Within SevenNet-l3i5 (machine-learned potential), Ba2ZrNbO6 in P4/mmm is found to have a conventional cell volume of 148.9 Å³, a number of atoms in the cell of 10 and a volume per atom of 14.89 Å³.
Within PET-MAD-S 1.6 (machine-learned potential), zinc-blende GaP in F-43m is found to have a conventional cell volume of 161.7 Å³ and a number of formula units Z of 4.
cubic PbZrO3 was studied in PBEsol, where its conventional cell volume equals 71.12 Å³ and its number of formula units Z equals 1.
CaMnBi2 in P4/nmm, #129 was studied in r2SCAN+rVV10, where its conventional cell volume equals 221.0 Å³, its number of formula units Z equals 2 and its volume per atom equals 27.62 Å³.
Within r²SCAN, HfNiGe2Si2 in C2, #5 is found to have a conventional cell volume (12 atoms) of 185.8 Å³.
RbLiClBr in R3m was studied in r2SCAN+D4, where its conventional cell volume (hexagonal axes, 12 atoms) equals 327.3 Å³.
Within EAM (force field), Pd3AuCu4 in Pmm2, #25 is found to have a conventional cell volume of 109.8 Å³ and a number of formula units Z of 1.
Within PET-MAD-S 1.6+D3(BJ) (machine-learned potential), AsPN2I4 in Cm is found to have a conventional cell volume (16 atoms) of 549.2 Å³.
In3Ga3PAs5 in R3, #146 was studied in LDA, where its conventional cell volume (hexagonal axes, Z = 3) equals 874.5 Å³.
C12H11Br2NO4 in P-1, #2 was studied in r2SCAN+rVV10, where its conventional cell volume equals 653.4 Å³ and its number of atoms in the cell equals 60.
HfMo5 in P4/mmm was studied in r2SCAN-L, where its conventional cell volume equals 99.50 Å³ and its number of formula units Z equals 1.
Ga2PSb in P4/mmm was studied in WC, where its conventional cell volume equals 80.84 Å³, its number of formula units Z equals 1 and its volume per atom equals 20.21 Å³.
Within r²SCAN, Na2SbB3O8 in P21/c, #14 is found to have a conventional cell volume (Z = 4) of 617.7 Å³ and a volume per atom of 11.03 Å³.
Zr2NCl2 in P-3m1, #164 was studied in r2SCAN+rVV10, where its conventional cell volume equals 89.35 Å³ and its number of formula units Z equals 1.
LiYAuAl in F-43m, #216 was studied in LDA, where its conventional cell volume equals 281.3 Å³ and its number of formula units Z equals 4.
Within MACE-MPA-0+D3(BJ) (machine-learned potential), IrCoSi2 in P21, #4 is found to have a conventional cell volume (Z = 2) of 94.35 Å³.
RbAsF6 in R-3, #148 was studied in r²SCAN, where its conventional cell volume (hexagonal axes) equals 360.8 Å³ and its number of formula units Z equals 3.
Within LDA, Al5P4As in R-3m is found to have a conventional cell volume (hexagonal axes) of 486.2 Å³, a number of formula units Z of 3 and a volume per atom of 16.21 Å³.
NbMo3S8 in P-6m2, #187 was studied in PBE+D3(BJ), where its conventional cell volume equals 210.7 Å³ and its number of formula units Z equals 1.
Within HSE06, IrCu2Al4 in Cmmm, #65 is found to have a conventional cell volume (Z = 2) of 202.1 Å³ and a volume per atom of 14.44 Å³.
Ni2Cu in I4/mmm was studied in r²SCAN, where its conventional cell volume equals 64.92 Å³, its number of formula units Z equals 2 and its volume per atom equals 10.82 Å³.
Within PBEsol, Sc3Fe2Co6Ni in R-3m is found to have a conventional cell volume (hexagonal axes) of 458.8 Å³, a number of atoms in the cell of 36 and a volume per atom of 12.74 Å³.
Hg2Mg2Se3Te in P-4m2, #115 was studied in WC, where its conventional cell volume equals 233.4 Å³ and its number of formula units Z equals 1.
YCoF5 in C2/c, #15 was studied in r²SCAN, where its conventional cell volume equals 407.3 Å³, its number of formula units Z equals 4 and its volume per atom equals 14.55 Å³.
Pt3Ni2Ge2Si3 in Cmmm was studied in PBE+D3(BJ), where its conventional cell volume (Z = 2) equals 290.8 Å³ and its volume per atom equals 14.54 Å³.
K3WO4F in P-43m, #215 was studied in PET-OMat-S (machine-learned potential), where its conventional cell volume equals 190.2 Å³ and its number of atoms in the cell equals 9.
ZnSbAs2 in Cm, #8 was studied in PBEsol, where its conventional cell volume (8 atoms) equals 173.5 Å³ and its volume per atom equals 21.69 Å³.
tetragonal BaTiO3 in P4mm was studied in r²SCAN, where its conventional cell volume (Z = 1) equals 64.74 Å³.
YSCl in Pmmn, #59 was studied in r2SCAN+D4, where its conventional cell volume equals 161.3 Å³ and its number of atoms in the cell equals 6.
KGdZnS3 in Cmcm was studied in PBE, where its conventional cell volume (Z = 4) equals 619.9 Å³.
Within SCAN+rVV10, Mg2B in P-3m1, #164 is found to have a conventional cell volume (Z = 2) of 94.02 Å³.
Within HSEsol, W2Ta in Cmmm, #65 is found to have a conventional cell volume of 193.2 Å³ and a number of formula units Z of 4.